Simulation summary

Tl₂SiSe₃ (P1̄) | strained cells' stresses (r2SCAN+rVV10) | longitudinal modulus, as AMSET was given it 34 GPa
Mn₂Fe₇Si₃ (manganese iron silicide) (P2₁/m), (010)-oriented surface | r2SCAN | work function 4.63 eV
melilite-type Sm₂Be₂GeO₇, for T = 300 K | r2SCAN | lattice thermal conductivity (a) 6.5 W/(m K) | lattice thermal conductivity (b) 6.5 W/(m K) | lattice thermal conductivity (c) 8.0 W/(m K)
LaPdGeN (P4/nmm) | r2SCAN | energy of formation -1.03 eV/atom
PbGeBr₄ (P2/m) | LDA (remark: without LO-TO splitting) | top optical phonon 178 cm-1
Ta₂Te₃(201̄) deposited on SrCO₃(101) | r2SCAN+rVV10 (remark: this method failed a lab check: work of separation) | work of separation 0.32 J/m²
zirconium molybdate (P3̄m1), (0001)-oriented surface, O termination above Mo, from the bulk band edges | r2SCAN+rVV10 | surface ionization energy 9.15 eV
Mg₂CoI₆ (magnesium cobalt iodide) (P3̄1m) | r2SCAN+U+rVV10 | energy above hull 5 meV/atom | density 4.81 g/cm³ | formation energy with spin-orbit coupling -0.884 eV/atom